DFT results

compound, space group, method, calculated E_g [eV]
monoclinic C6H12N2O4, "P21, #4", HSE06, 6.21